{"compound": "brownmillerite dicalcium aluminate", "system": "Al interstitial, in the growth limit that most favours this defect", "method": "r2SCAN with HSE06 band edges", "remark": "further charges may be stable", "formation energy with Fermi level at valence band top (charge +3) [eV]": -5.98, "formation energy with Fermi level at valence band top (charge +1) [eV]": 1.65}
{"compound": "InSbSe", "space_group": "#8", "system": "F substitutional on Se, Wyckoff 2a (0.89, 0, 0.22), at the chemical potential limit that most favors the defect", "method": "r2SCAN+rVV10 with HSE06 band edges", "remark": "further charges may be stable", "formation energy with Fermi level at valence band top (charge +1) [eV]": 0.46, "formation energy with Fermi level at valence band top (charge 0) [eV]": 1.56, "formation energy with Fermi level at valence band top (charge -1) [eV]": 2.52}
{"compound": "CdAl₄Sb₄S", "space_group": "#160", "system": "Cd vacancy, in the growth limit that most favours this defect", "method": "r2SCAN+rVV10 with HSE06 band edges", "remark": "further charges may be stable", "formation energy with Fermi level at valence band top (charge -1) [eV]": 2.68, "formation energy with Fermi level at valence band top (charge -2) [eV]": 2.80}
{"compound": "CsNb₄Br₁₁", "space_group": "#51", "system": "O substitutional on Br, Wyckoff 4j, (x, y, z) = (0.09, 0.5, 0.22), defect E_f minimized over growth conditions", "method": "r2SCAN+rVV10 with HSE06 band edges", "formation energy with Fermi level at valence band top (charge +1) [eV]": 0.96, "formation energy with Fermi level at valence band top (charge 0) [eV]": 1.06, "formation energy with Fermi level at valence band top (charge -1) [eV]": 1.97}
{"compound": "Mg2PN3", "space_group": "Cmc21", "system": "Cu on Mg's site, in the growth that favours it most", "method": "r2SCAN with HSE06 band edges", "formation energy with Fermi level at valence band top (charge +1) [eV]": 1.71, "formation energy with Fermi level at valence band top (charge 0) [eV]": 2.14, "formation energy with Fermi level at valence band top (charge -1) [eV]": 3.93}
{"compound": "CaBi₂O₄", "space_group": "#12", "system": "Ca interstitial, in the growth limit that most favours this defect", "method": "r2SCAN with HSE06 band edges", "remark": "further charges may be stable", "formation energy with Fermi level at valence band top (charge +2) [eV]": -1.60, "formation energy with Fermi level at valence band top (charge +1) [eV]": 1.25, "formation energy with Fermi level at valence band top (charge 0) [eV]": 4.15}
{"compound": "C₁₇H₁₇ClN₂O₃", "space_group": "#2", "system": "F substitutional on O, Wyckoff position 2i (0.21, 0.91, 0.35), chemical potentials set by the decomposition products", "method": "r2SCAN+rVV10 with HSE06 band edges", "formation energy with Fermi level at valence band top (charge +1) [eV]": 1.37, "formation energy with Fermi level at valence band top (charge 0) [eV]": 2.38, "formation energy with Fermi level at valence band top (charge -1) [eV]": 4.44}
{"compound": "ZnBeGe2N4", "space_group": "I-4", "system": "Be vacancy, in equilibrium with the phases into which the crystal would decompose", "method": "r2SCAN with HSE06 band edges", "remark": "further charges may be stable", "formation energy with Fermi level at valence band top (charge -1) [eV]": 6.74, "formation energy with Fermi level at valence band top (charge -2) [eV]": 8.45}
{"compound": "calcium metavanadate", "space_group": "#12", "system": "N substitutional on O, most favourable growth environment for this defect, position 4i, (x, y, z) = (0.25, 0, 0.4)", "method": "r2SCAN with HSE06 band edges", "remark": "further charges may be stable", "formation energy with Fermi level at valence band top (charge +3) [eV]": 0.24, "formation energy with Fermi level at valence band top (charge +2) [eV]": 1.39, "formation energy with Fermi level at valence band top (charge +1) [eV]": 2.77, "formation energy with Fermi level at valence band top (charge 0) [eV]": 4.03, "formation energy with Fermi level at valence band top (charge -1) [eV]": 6.32}
{"compound": "ordered GaSb₀.₁₂₅As₀.₈₇₅", "space_group": "#216", "system": "Si substitutional on Ga, Wyckoff 16e, fractional coordinates (0.13, 0.13, 0.13), defect formation energy minimized over allowed chemical potentials", "method": "r2SCAN with HSE06 band edges", "formation energy with Fermi level at valence band top (charge +1) [eV]": -0.10, "formation energy with Fermi level at valence band top (charge 0) [eV]": 0.81}
{"compound": "La2GaN3", "space_group": "C2/c", "system": "Ga vacancy, in equilibrium with the phases into which the crystal would decompose", "method": "r2SCAN with HSE06 band edges", "remark": "further charges may be stable", "formation energy with Fermi level at valence band top (charge -3) [eV]": 7.67}
{"compound": "YGaS₃", "space_group": "#40", "system": "Zr substitutional on Y, in the growth limit that most favours this defect", "method": "r2SCAN+rVV10 with HSE06 band edges", "remark": "further charges may be stable", "formation energy with Fermi level at valence band top (charge +1) [eV]": -1.34, "formation energy with Fermi level at valence band top (charge 0) [eV]": 0.68}